Simulation summary

ZrPt₃ (P6₃/mmc) (same cell size and shape as ZrNi₃) was studied in DFT (PBEsol), where its average nearest-neighbor distance ⟨dNN⟩ equals 2.602 angstrom and its average Pt-site bond length (12 nearest neighbors) equals 2.612 angstrom.

Within r2SCAN+D4, antimonyl bromide (Pnma) is found to have a calculated density of 4.64 g/cc and a formation energy ΔEcp relative to the most competing phases of 29 meV atom⁻¹.

Within self-consistent phonons (a learned potential corrected by r2SCAN, on DFT's structure as the potential relaxed it when warm), TlAgHgTe₂ (Pnma) (temperature: 600) is found to have a static frequency of the softest supercell mode at 600 K from SCPH with an r2SCAN-corrected MLIP of 12 cm⁻¹, a SCPH static frequency of the lowest cell-doubling phonon at 600 K with an r2SCAN-corrected MLIP of 12 cm⁻¹, a lowest static optical phonon frequency at Γ (SCPH, r²SCAN-corrected potential, 600 K) of 17 cm⁻¹, a static ω of the lowest optical phonon at Γ (if polar, T = 600 K, SCPH, r²SCAN-corrected ML potential) of 17 cm⁻¹, a degree of anharmonicity at 600 K (SCPH, machine-learned potential corrected to r2SCAN) of 0.58 and a vibrational free energy at 600 K from SCPH with an r2SCAN-corrected potential of -309.7 meV atom⁻¹.

alpha-LiBi was studied in anisotropic Eliashberg theory in PBEsol, with spin-orbit coupling, where its superconducting critical temperature from the anisotropic Eliashberg equations with spin-orbit interaction equals 1.4 K.